Calculated properties

Formula  Space group  Theory  Cell volume V (32 atoms) [Å³]
ordered Mg0.25Cd0.25Hg0.5Te0.125Se0.875  I4mm  DFT-PBEsol  733.7